DFT results

We ran SevenNet-l3i5+D3(BJ) (machine-learned potential) on BaSrPt (F-43m) and found that its conventional cell volume (12 atoms) is 422.5 Å³.